Computed values

At the r2SCAN meta-GGA level, Ta3AuC2 (P63/mmc) shows a CIE L* of 81, a color coordinate a* of -1, a CIE 1976 b* coordinate of 8 and a CIELAB chroma of 8.
At the r2SCAN meta-GGA level, SrNi₂As₂ (#139) shows a CIE L* of 71, a color coordinate a* of 7, a CIE 1976 b* coordinate of 16 and a CIELAB chroma of 18.
According to r2SCAN meta-GGA, CaMg₂Au (#63) has a CIE L* of 84, a color coordinate a* of 5, a CIE 1976 b* coordinate of -4 and a CIELAB chroma of 7.
At the r2SCAN meta-GGA level, Zr₃AuIn₂ (#123) shows a CIE L* of 73, a color coordinate a* of 2, a CIE 1976 b* coordinate of 1 and a CIELAB chroma of 2.
At the r2SCAN meta-GGA level, Ni₃TiTe₄ (#215) shows a CIE L* of 64, a color coordinate a* of 8, a CIE 1976 b* coordinate of -11 and a CIELAB chroma of 14.
At the r2SCAN meta-GGA level, SrRh₂Ga₃ (#191) shows a CIE L* of 71, a color coordinate a* of -2, a CIE 1976 b* coordinate of -2 and a CIELAB chroma of 3.
At the r2SCAN meta-GGA level, Zr₆SnBi₂ (#189) shows a CIE L* of 75, a color coordinate a* of 12, a CIE 1976 b* coordinate of 13 and a CIELAB chroma of 18.
At the r2SCAN meta-GGA level, Y₂Pt₈As (#38) shows a CIE L* of 81, a color coordinate a* of 1, a CIE 1976 b* coordinate of 3 and a CIELAB chroma of 3.
According to r2SCAN meta-GGA, La₃Al₂O₇ (#139) has a CIE L* of 38, a color coordinate a* of 6, a CIE 1976 b* coordinate of -8 and a CIELAB chroma of 10.
At the r2SCAN meta-GGA level, Sr₂NiSi₃ (#69) shows a CIE L* of 67, a color coordinate a* of 4, a CIE 1976 b* coordinate of 2 and a CIELAB chroma of 4.
According to r2SCAN meta-GGA, Ti₂IrPdCu₂In₂ (#115) has a CIE L* of 74, a color coordinate a* of 4, a CIE 1976 b* coordinate of 5 and a CIELAB chroma of 6.
At the r2SCAN meta-GGA level, Sc2Zn2Al (P4/mbm) shows a CIE L* of 80, a color coordinate a* of -2, a CIE 1976 b* coordinate of 2 and a CIELAB chroma of 3.
According to r2SCAN meta-GGA, Y₂RuZn₃ (#166) has a CIE L* of 79, a color coordinate a* of 0.00, a CIE 1976 b* coordinate of -2 and a CIELAB chroma of 2.
According to r2SCAN meta-GGA, BaMg₉Zn₃ (#12) has a CIE L* of 91, a color coordinate a* of 0.00, a CIE 1976 b* coordinate of 1 and a CIELAB chroma of 1.
At the r2SCAN meta-GGA level, TaNbSi2Sb2 (P4mm) shows a CIE L* of 75, a color coordinate a* of 0.00, a CIE 1976 b* coordinate of -6 and a CIELAB chroma of 6.
At the r2SCAN meta-GGA level, HoGa3 (P63/mmc) shows a CIE L* of 86, a color coordinate a* of 1, a CIE 1976 b* coordinate of -1 and a CIELAB chroma of 1.
At the r2SCAN+rVV10 level, Ga₃AsTe₃ (#8) shows a CIE L* of 68, a color coordinate a* of -1, a CIE 1976 b* coordinate of -1 and a CIELAB chroma of 1.
At the r2SCAN meta-GGA level, Y₂PdAl₆ (#164) shows a CIE L* of 80, a color coordinate a* of 0.00, a CIE 1976 b* coordinate of 0.00 and a CIELAB chroma of 1.
According to r2SCAN meta-GGA, La₆Ag₅Zn (#71) has a CIE L* of 79, a color coordinate a* of -6, a CIE 1976 b* coordinate of 6 and a CIELAB chroma of 8.
At the r2SCAN+rVV10 level, CuZnTe₂ (#122) shows a CIE L* of 34, a color coordinate a* of 3, a CIE 1976 b* coordinate of -23 and a CIELAB chroma of 23.
According to r2SCAN meta-GGA, Sr₂Ga₃Ge (#69) has a CIE L* of 75, a color coordinate a* of -6, a CIE 1976 b* coordinate of 6 and a CIELAB chroma of 9.
At the r2SCAN meta-GGA level, BaPd2Sn2 (P21/m) shows a CIE L* of 83, a color coordinate a* of -3, a CIE 1976 b* coordinate of 22 and a CIELAB chroma of 22.
According to r2SCAN meta-GGA, La2Ag2In (P4/mbm) has a CIE L* of 77, a color coordinate a* of 3, a CIE 1976 b* coordinate of 4 and a CIELAB chroma of 5.
At the r2SCAN meta-GGA level, Ti₅Ni₄Ir (#123) shows a CIE L* of 71, a color coordinate a* of -1, a CIE 1976 b* coordinate of -9 and a CIELAB chroma of 9.